formula; symmetry; case; functional; change in total magnetic moment of the cell on adding one N atom [Bohr magnetons]
Ca2GdO3; #164; N_i center; r²SCAN; 0.25